Calculated properties

1. Zn₁₂Tb (I4/mmm): DFT (r2SCAN) resistivity times mean free path along worst axis 20.2 ×10⁻¹⁶ Ω m²
2. AlZnAg₂Sc₄ (R-3m): HSE03 bulk modulus 81 GPa
3. Ca5Ga2Sb6 (Pbam): r2SCAN+rVV10 bulk over shear modulus 1.62, longitudinal sound speed 4.10 km/s, transverse sound speed 2.39 km/s, mean sound speed 2.65 km/s, Debye temperature 257 K, minimum lattice thermal conductivity 0.53 W/(m K)
4. NbHgI₆ (C2/m): r2SCAN+rVV10 hole density of states mass 5.0 m_e, effective density of valence states at 300 K 2.8e+20 per cm³, distance to the next valence band of its spin 0.03 eV